Simulation summary

Within r2SCAN+rVV10, S6 Sb2 Tl3 Y1 (C2/m) is found to have a cell volume of 614.4 Å³, a number of atoms in the cell of 24 and a volume per atom of 25.60 Å³.

Al2 Cu3 In1 Se6 (C2) was studied in rVV10, where its cell volume equals 544.3 Å³ and its number of atoms in the cell equals 24.